Computed values

Crystal & Symmetry & Theory & Result \\
\hline
Bi2Sn2O7 & Cc & r²SCAN & electrons per atom (filled shells, Sn 5p) 0.9; band centre from the valence band top (filled shells, Sn 5p) -4.07 eV; electrons per atom (filled shells, O 2p) 5.0; band centre from the valence band top (filled shells, O 2p) -2.54 eV \\
AlHf2Si3 & #38 & r²SCAN & electrons per atom (filled shells, Hf 5d) 3.4; band centre from the Fermi level (filled shells, Hf 5d) -2.77 eV; electrons per atom (filled shells, Al 3p) 2.1; band centre from the Fermi level (filled shells, Al 3p) -3.95 eV; electrons per atom (filled shells, Si 3p) 2.8; band centre from the Fermi level (filled shells, Si 3p) -3.73 eV \\
Bi4Ti3Ba & #69 & r²SCAN+rVV10 & electrons per atom (filled shells, Bi 6p) 3.8; band centre from the Fermi level (filled shells, Bi 6p) -2.64 eV \\
orthorhombic BeSiN2 & #33 & r²SCAN & electrons per atom (filled shells, Si 3p) 1.1; band centre from the valence band top (filled shells, Si 3p) -4.16 eV; electrons per atom (filled shells, N 2p) 4.4; band centre from the valence band top (filled shells, N 2p) -2.90 eV \\
Na3InP2O8 & #14 & r²SCAN & electrons per atom (filled shells, O 2p) 5.1; band centre from the valence band top (filled shells, O 2p) -2.48 eV \\
AuRb & #221 & r²SCAN & electrons per atom (filled shells, Rb 4p) 6.0; band centre from the valence band top (filled shells, Rb 4p) -11.65 eV; electrons per atom (filled shells, Au 5d) 9.9; band centre from the valence band top (filled shells, Au 5d) -2.80 eV \\
C9H5ClN2OS & #2 & r²SCAN+rVV10 & electrons per atom (filled shells, N 2p) 3.6; band centre from the valence band top (filled shells, N 2p) -3.75 eV; electrons per atom (filled shells, S 3p) 3.8; band centre from the valence band top (filled shells, S 3p) -3.55 eV; electrons per atom (filled shells, Cl 3p) 5.1; band centre from the valence band top (filled shells, Cl 3p) -3.14 eV \\
GaIn2Ir2 & #72 & r²SCAN & electrons per atom (filled shells, Ir 5d) 8.1; band centre from the Fermi level (filled shells, Ir 5d) -2.64 eV; electrons per atom (filled shells, In 5s) 1.1; band centre from the Fermi level (filled shells, In 5s) -6.05 eV; electrons per atom (filled shells, In 5p) 2.0; band centre from the Fermi level (filled shells, In 5p) -3.83 eV \\
HgKRbCl4 & #11 & r²SCAN+rVV10 & electrons per atom (filled shells, Cl 3p) 5.7; band centre from the valence band top (filled shells, Cl 3p) -1.24 eV \\
NbNa2F6 & #136 & r²SCAN & electrons per atom (filled shells, Nb 4d) 2.5; band centre from the valence band top (filled shells, Nb 4d) -5.60 eV; electrons per atom (filled shells, F 2p) 5.6; band centre from the valence band top (filled shells, F 2p) -6.46 eV \\
Ga4PdRh3 & #47 & r²SCAN & electrons per atom (filled shells, Ga 4p) 2.1; band centre from the Fermi level (filled shells, Ga 4p) -4.79 eV \\
CsNH4O & #12 & r²SCAN+rVV10 & electrons per atom (filled shells, H 1s) 0.4; band centre from the valence band top (filled shells, H 1s) -5.62 eV \\
NbSe2S & #11 & r²SCAN+rVV10 & electrons per atom (filled shells, Nb 4d) 4.0; electrons per atom (filled shells, Se 4p) 4.1; band centre from the Fermi level (filled shells, Se 4p) -3.94 eV; electrons per atom (filled shells, S 3p) 4.5; band centre from the Fermi level (filled shells, S 3p) -4.32 eV \\
C15H17NO2 & #4 & r²SCAN+rVV10 & electrons per atom (filled shells, C 2p) 2.8; band centre from the valence band top (filled shells, C 2p) -4.85 eV; electrons per atom (filled shells, H 1s) 0.7; band centre from the valence band top (filled shells, H 1s) -5.28 eV; electrons per atom (filled shells, O 2p) 4.5; band centre from the valence band top (filled shells, O 2p) -3.56 eV \\
RhGaMgO4 & #91 & r²SCAN & electrons per atom (filled shells, O 2p) 5.0; band centre from the valence band top (filled shells, O 2p) -4.19 eV \\
SnPd4Te & #63 & r²SCAN & electrons per atom (filled shells, Te 5s) 1.8; band centre from the Fermi level (filled shells, Te 5s) -12.30 eV; electrons per atom (filled shells, Te 5p) 4.1; band centre from the Fermi level (filled shells, Te 5p) -4.45 eV \\
BeCl2·4H2O & #14 & r²SCAN+rVV10 & electrons per atom (filled shells, O 2p) 5.0; band centre from the valence band top (filled shells, O 2p) -4.57 eV; electrons per atom (filled shells, H 1s) 0.4; band centre from the valence band top (filled shells, H 1s) -6.86 eV; electrons per atom (filled shells, Cl 3p) 5.6; band centre from the valence band top (filled shells, Cl 3p) -0.48 eV \\
PtGe13Si17P & #6 & r²SCAN & electrons per atom (filled shells, Si 3p) 2.7; band centre from the Fermi level (filled shells, Si 3p) -4.08 eV; electrons per atom (filled shells, P 3p) 3.6; band centre from the Fermi level (filled shells, P 3p) -4.39 eV \\
CuRuYGe2 & #119 & r²SCAN & electrons per atom (filled shells, Ge 4s) 1.3; band centre from the Fermi level (filled shells, Ge 4s) -9.56 eV; electrons per atom (filled shells, Ge 4p) 3.0; band centre from the Fermi level (filled shells, Ge 4p) -3.73 eV \\
C8H5CuN2O2 & #14 & r²SCAN+rVV10 & electrons per atom (filled shells, N 2p) 3.0; band centre from the valence band top (filled shells, N 2p) -6.78 eV; electrons per atom (filled shells, H 1s) 0.6; band centre from the valence band top (filled shells, H 1s) -7.76 eV \\
SnSiTe3 & #12 & r²SCAN+rVV10 & electrons per atom (filled shells, Sn 5s) 1.8; band centre from the valence band top (filled shells, Sn 5s) -6.22 eV; electrons per atom (filled shells, Sn 5p) 2.1; electrons per atom (filled shells, Si 3p) 2.5; electrons per atom (filled shells, Te 5s) 1.8; band centre from the valence band top (filled shells, Te 5s) -11.26 eV \\
Sn2Ti6S & #189 & r²SCAN & electrons per atom (filled shells, S 3p) 4.4; band centre from the Fermi level (filled shells, S 3p) -6.48 eV \\
Pd6SiBi2 & #71 & r²SCAN & electrons per atom (filled shells, Bi 6p) 3.1; band centre from the Fermi level (filled shells, Bi 6p) -3.72 eV \\
Ir3Sc & #139 & r²SCAN & electrons per atom (filled shells, Sc 3d) 1.9; band centre from the Fermi level (filled shells, Sc 3d) -2.92 eV; electrons per atom (filled shells, Ir 5d) 7.9; band centre from the Fermi level (filled shells, Ir 5d) -3.06 eV \\
MgAgF3 & #62 & r²SCAN & electrons per atom (filled shells, Ag 4d) 10; band centre from the valence band top (filled shells, Ag 4d) -0.44 eV; electrons per atom (filled shells, F 2p) 5.8; band centre from the valence band top (filled shells, F 2p) -3.55 eV \\
Rb2Al2Sb2O7 & P-3m1 & r²SCAN & electrons per atom (filled shells, Sb 5p) 1.7; band centre from the valence band top (filled shells, Sb 5p) -2.75 eV; electrons per atom (filled shells, O 2p) 5.2; band centre from the valence band top (filled shells, O 2p) -2.05 eV \\
Ta2Bi2BaO9 & #36 & r²SCAN & electrons per atom (filled shells, Ba 5p) 5.9; band centre from the valence band top (filled shells, Ba 5p) -9.94 eV; electrons per atom (filled shells, Bi 6s) 1.7; band centre from the valence band top (filled shells, Bi 6s) -7.89 eV; electrons per atom (filled shells, Bi 6p) 1.3; band centre from the valence band top (filled shells, Bi 6p) -3.13 eV \\
PdMn2N & #166 & r²SCAN & electrons per atom (filled shells, Mn 3d) 5.4; band centre from the Fermi level (filled shells, Mn 3d) -3.22 eV; electrons per atom (filled shells, Pd 4d) 9.4; band centre from the Fermi level (filled shells, Pd 4d) -2.94 eV; electrons per atom (filled shells, N 2p) 4.4; band centre from the Fermi level (filled shells, N 2p) -5.16 eV \\
ScTe3 & #63 & r²SCAN+rVV10 & electrons per atom (filled shells, Sc 3d) 1.8; band centre from the Fermi level (filled shells, Sc 3d) -2.07 eV; electrons per atom (filled shells, Te 5s) 1.9; band centre from the Fermi level (filled shells, Te 5s) -11.33 eV; electrons per atom (filled shells, Te 5p) 4.3; band centre from the Fermi level (filled shells, Te 5p) -3.02 eV \\
Mn3OF8 & #2 & r²SCAN+U & electrons per atom (filled shells, Mn 3d) 4.7; band centre from the valence band top (filled shells, Mn 3d) -4.21 eV; electrons per atom (filled shells, O 2p) 4.8; band centre from the valence band top (filled shells, O 2p) -2.63 eV; electrons per atom (filled shells, F 2p) 5.6; band centre from the valence band top (filled shells, F 2p) -4.29 eV \\
LiNO3·3H2O & #63 & r²SCAN+rVV10 & electrons per atom (filled shells, N 2p) 1.8; band centre from the valence band top (filled shells, N 2p) -7.67 eV; electrons per atom (filled shells, H 1s) 0.4; band centre from the valence band top (filled shells, H 1s) -6.67 eV; electrons per atom (filled shells, O 2p) 4.8; band centre from the valence band top (filled shells, O 2p) -3.26 eV \\
Ba2HCl3 & Ibam & r²SCAN+rVV10 & electrons per atom (filled shells, Ba 5p) 6.0; band centre from the valence band top (filled shells, Ba 5p) -11.37 eV; electrons per atom (filled shells, H 1s) 1.7; band centre from the valence band top (filled shells, H 1s) -0.19 eV; electrons per atom (filled shells, Cl 3p) 5.8; band centre from the valence band top (filled shells, Cl 3p) -2.23 eV \\